* Sm5As2O10Cl (C2/m, #12): DFT-r2SCAN volume per atom 15.3 Å³/atom
* Zn2Cd3Se2Te3 (Imm2, #44): PET-OMAD-S (machine-learned potential) volume per atom 29.1 Å³/atom
* AgMnBaAs2 (I-4m2, #119): DFT-r2SCAN volume per atom 23.8 Å³/atom
* Al2NiMn (P4/mmm, #123): r2SCAN+rVV10 volume per atom 12.6 Å³/atom